r²SCAN+rVV10 predicts that cesium tin arsenide (Cs2SnAs) (space group Pbcm) has a unit cell volume of 605.8 Å³ and a number of atoms in the cell of 16.

PBE gives Nb3Mo3CN5 (space group P3m1) a unit cell volume (Z = 1) of 129.4 Å³.

PBEsol gives cobalt bismuth telluride (CoBiTe) (space group Pmn21) a unit cell volume of 129.4 Å³ and a number of formula units Z of 2.

r²SCAN gives Ac2PS (space group R-3m) a unit cell volume (hexagonal axes) of 359.2 Å³ and a number of atoms in the cell of 12.

r²SCAN gives Y24Al7TcO48 (space group P1) a unit cell volume (Z = 1) of 1050 Å³.

rVV10 gives RhTeBr (space group R3m) a unit cell volume (hexagonal axes, 9 atoms) of 234.5 Å³.

r²SCAN+D3(BJ) gives VSb3Se8 (space group R-3m) a unit cell volume (hexagonal axes, 36 atoms) of 920.4 Å³.

r²SCAN gives Cs2TiBr4Cl2 (space group I4/mmm) a unit cell volume of 610.0 Å³ and a number of formula units Z of 2.

r²SCAN gives yttrium titanium tin oxide (Y4Ti3SnO14) (space group R-3m) a unit cell volume (hexagonal axes, 66 atoms) of 789.4 Å³.

HSE06 gives cadmium zinc selenide (Cd2ZnSe3) (space group Imm2) a unit cell volume of 322.9 Å³ and a number of formula units Z of 2.

PBEsol predicts that barium magnesium nitride (BaMg2N2) (space group P-3m1) has a unit cell volume of 78.18 Å³ and a number of formula units Z of 1.

HSE06 predicts that ErAgTe2 (space group P-421m) has a unit cell volume (8 atoms) of 236.0 Å³ and a volume per atom of 29.50 Å³.

r²SCANh predicts that calcium zinc beryllium oxide (Ca15Zn4BeO20) (space group P1) has a unit cell volume (Z = 1) of 517.6 Å³.

r²SCAN+rVV10 gives KLiZnGeAs4 (space group I-4) a unit cell volume (Z = 2) of 416.3 Å³ and a volume per atom of 26.02 Å³.

SevenNet-l3i5 (machine-learned potential) predicts that TiVO3 (space group R3c) (remark: not the ground state) has a unit cell volume (hexagonal axes) of 324.5 Å³ and a number of atoms in the cell of 30.

MACE-MPA-0 (machine-learned potential) gives Cd4HgSe5 (space group I-4) a unit cell volume (20 atoms) of 609.3 Å³.

r²SCAN predicts that CdPb2SSe2 (space group Cmc21) has a unit cell volume (24 atoms) of 677.4 Å³.

PBE predicts that Na2WO4 (sodium tungstate) (space group Fd-3m) has a unit cell volume (Z = 8) of 791.4 Å³.

r²SCAN gives MoSiGe (space group P3212) a unit cell volume (Z = 3) of 127.3 Å³.

LDA gives Si3C2Ge (space group I-4m2) a unit cell volume of 160.1 Å³, a number of atoms in the cell of 12 and a volume per atom of 13.34 Å³.

r²SCAN+rVV10 gives manganese chromium sulfide (Mn3CrS4) (space group Pm) a unit cell volume (8 atoms) of 166.0 Å³.

r²SCAN gives InGa3Al4P8 (space group R3m) a unit cell volume (hexagonal axes) of 1011 Å³ and a number of atoms in the cell of 48.

PET-MAD-S 1.6 (machine-learned potential) gives rock-salt TiC (space group Fm-3m) a unit cell volume of 82.01 Å³ and a number of atoms in the cell of 8.

PBEsol predicts that HfZr3Se8 (space group Pm) has a unit cell volume of 270.5 Å³ and a number of atoms in the cell of 12.

HSE06 predicts that Au6In5Bi (space group R32) has a unit cell volume (hexagonal axes) of 828.8 Å³ and a number of atoms in the cell of 36.

SCAN gives Li2BeSi (space group F-43m) a unit cell volume of 189.5 Å³ and a number of atoms in the cell of 16.

PBEsol gives BaCaCdSb2 (space group Cmc21) a unit cell volume (Z = 4) of 639.0 Å³.

PET-OMat-S (machine-learned potential) gives niobium nickel silicide (Nb2Ni3Si) (space group P63/mmc) a unit cell volume (Z = 2) of 157.4 Å³.

optB88-vdW gives calcium gold bismuth arsenide (Ca4Au4Bi3As) (space group Imm2) a unit cell volume (Z = 2) of 624.9 Å³.

LDA gives CrFe5Al2 intermetallic (space group I4/mmm) a unit cell volume (16 atoms) of 169.8 Å³ and a volume per atom of 10.61 Å³.

LDA predicts that Heusler ScCu2Al has a unit cell volume of 222.4 Å³ and a number of formula units Z of 4.

PBEsol predicts that Mg2Zn4Se5Te (space group Cm) has a unit cell volume (24 atoms) of 589.5 Å³.